When RuAsP (space group Pmn2_1) is calculated with HSE06, the electronic permittivity is 16.1, the refractive index is 4.01, the birefringence is 0.330, the reflectance below the gap is 0.361 and the electronic polarisability is 9.38 Å³ per formula unit.